Simulation summary

r2SCAN+rVV10 gives a self-trapped hole polaron in BaTe2 in I4/mcm, #140 (remark: no self-trapped carrier was found) a self-trapping energy EST of 0.00 eV. DFT-r2SCAN gives a self-trapped hole in zinc-blende GaP in F-43m (remark: no self-trapped carrier was found) a self-trapping energy EST of 0.00 eV.